{"formula": "(001)-oriented Ba₂Se₄SnSr surface", "sg": "P2/m", "case": "top layer half a layer of BaSn, then 2 Se", "xc": "r²SCAN+rVV10", "outer atoms move out from slab middle (Sn) [Å]": -0.55, "outer atoms move out from slab middle (Ba) [Å]": -0.19}
{"formula": "α-CsCl", "sg": "Pm-3m", "xc": "BLYP", "isotropic shear modulus [GPa]": 5.27, "isotropic Young's modulus [GPa]": 13.8, "isotropic Poisson's ratio": 0.311, "elastic constant C11 [GPa]": 29.0, "elastic constant C12 [GPa]": 3.8, "elastic constant C13 [GPa]": 3.8, "expt.": "shear modulus = 10 GPa (cubic, polycrystal, 293 K), Young's modulus = 25 GPa (cubic, polycrystal, 293 K), Poisson's ratio = 0.27, C11 = 36.44 GPa (single crystal, 298 K), C12 = 8.82 GPa (CsCl type, single crystal, 298 K, adiabatic)"}
{"formula": "AgInS2", "sg": "Pna21", "xc": "r²SCAN", "formation energy [eV/atom]": -0.6}
{"formula": "AlCu₂InSe₄", "sg": "I4̄2m", "case": "In_Al center, in the growth environment that most promotes this defect", "xc": "r²SCAN with HSE06 band edges", "formation energy with Fermi level at valence band top (charge 0) [eV]": 0.08}
{"formula": "CsTa3O6(SeO3)2", "sg": "P-3m1", "case": "Mo on Ta's site, site 2d at 1/3 2/3 0.3", "xc": "r²SCAN with HSE06 band edges", "remark": "further charges may be stable", "transition level above valence band (+1/-2) [eV]": 3.11, "transition level below conduction band (+1/-2) [eV]": 1.03}
{"formula": "V6Ni7", "sg": "R-3m", "xc": "r²SCAN with spin–orbit coupling", "bound on the energy product [kJ/m³]": 16, "spin magnetisation [T]": 0.29}
{"formula": "NdB3O6", "sg": "C2/c", "xc": "r²SCAN", "remark": "4f moments left out", "magnetic moment [μB/atom]": 0.0}
{"formula": "GePt₂Sr₂", "sg": "Fdd2", "xc": "r²SCAN", "plasma frequency [eV]": 2.30, "rms Fermi velocity [×10⁵ m/s]": 3.74, "resistivity times mean free path [×10⁻¹⁶ Ω m²]": 39.0, "lowest plasma frequency [eV]": 1.39, "highest plasma frequency [eV]": 2.91, "resistivity times mean free path along best axis [×10⁻¹⁶ Ω m²]": 27.4}
{"formula": "Hf3O3N2", "sg": "Cm", "case": "interstitial Hf", "xc": "r²SCAN with HSE06 band edges", "unpaired electrons (charge -2)": 0.00}
{"formula": "Cs₃ErF₆", "sg": "C2/m", "xc": "r²SCAN", "electron mass (at 4° from the normal to the bc plane) [m_e]": 0.45, "electron mass (along b) [m_e]": 0.48, "electron mass (at 4° from c) [m_e]": 0.56}
{"formula": "Ni3Sn4", "sg": "R-3m", "xc": "r²SCAN", "plasma energy (a) [eV]": 6.9, "plasma energy (c) [eV]": 4.6}
{"formula": "α-tricalcium dinitride", "xc": "r²SCAN", "mean longitudinal polar phonon [meV]": 63}
{"formula": "ScP₃O₉ (scandium metaphosphate)", "sg": "Cc", "xc": "r²SCAN", "remark": "without LO-TO splitting", "highest zone-center phonon [cm-1]": 1335}
{"formula": "YTi4N6", "sg": "Cmcm", "xc": "r²SCAN, quasi-harmonic to first order", "mean linear thermal expansion at 300 K by r2SCAN [10⁻⁶/K]": 7.6, "mean linear thermal expansion from 300 to 1000 K by r2SCAN [10⁻⁶/K]": 8.95, "mean Grüneisen parameter at 300 K by r2SCAN": 1.80, "thermal pressure coefficient at 300 K by r2SCAN [MPa/K]": 5.21}
{"formula": "Cl₃Hg₂KO₃S", "sg": "Cmc2₁", "xc": "r²SCAN+rVV10", "quadrupole coupling size (S) [MHz]": 3.46, "highest NQR line (S) [MHz]": 1.87}
{"formula": "Ag₂Ba₅P", "sg": "C2/c", "xc": "r²SCAN", "energy above hull [meV/atom]": 49, "cohesive energy [eV/atom]": 2.89, "density [g/cm³]": 4.40}
{"formula": "La₃Mg₂Pd₂Si₄", "sg": "Immm", "xc": "r²SCAN", "mean interband ε2 from 800 to 2500 nm": 25}
{"formula": "β-Al₀.₅In₀.₂₅Ga₁.₂₅O₃/β-Ga₂O₃ heterojunction (substrate: β-Ga₂O₃(001))", "xc": "a dielectric-dependent hybrid with spin–orbit coupling", "electron barrier from the first layer into the second [eV]": -0.185, "calculated first layer's gap [eV]": 5.159, "calculated second layer's gap [eV]": 5.041}
{"formula": "Cl₆LiNpRb₂", "sg": "Fm3̄m", "xc": "r²SCAN+rVV10", "effective density of valence states at 300 K [per cm³]": 1.1e+21, "distance to the next valence band of its spin [eV]": 0.08, "distance to the valence top of the other spin [eV]": 2.87}
{"formula": "BaMgO₅W", "sg": "P2₁/c", "xc": "r²SCAN", "formation energy [eV/atom]": -2.8}
{"formula": "Tc₂TeTi", "sg": "Fm3̄m", "xc": "r²SCAN", "bulk modulus [GPa]": 221}
{"formula": "Ba₂Ni₃Si₅", "sg": "Ibam", "xc": "r²SCAN", "mean Bader charge (Ba) [e]": 1.25, "mean Bader charge (Ni) [e]": -0.53, "mean Bader charge (Si) [e]": -0.18}
{"formula": "BMgSc", "sg": "P3̄m1", "xc": "r²SCAN", "electrons per atom (filled shells, Sc 3d)": 1.9, "band centre from the Fermi level (filled shells, Sc 3d) [eV]": -1.64, "electrons per atom (filled shells, B 2p)": 2.6, "band centre from the Fermi level (filled shells, B 2p) [eV]": -3.84}
{"formula": "Ir₂Y₅", "sg": "C2/c", "case": "neutral Vac_Ir center, Ir-rich conditions", "xc": "r²SCAN", "formation energy [eV]": 3.0}